VMnNaO4 (Cc) | PBE+U | net magnetization: 0.00 μ_B/atom
MoBeGa2 (I4/mmm) | r²SCAN with the coupling to phonons | electronic heat capacity coefficient γ_el (r2SCAN functional): 0.63 mJ/(mol K²)
GaAuPdSb (P3m1) | DFT (PBEsol) | lowest zone-center optical phonon frequency (negative if imaginary): 66.74 1/cm
TaBiOF6 (Cmme) | r2SCAN meta-GGA | D_calc: 6.21 g/cm3 | energy relative to competing phases: 68 meV per atom | cohesive energy per atom: 5.03 eV atom⁻¹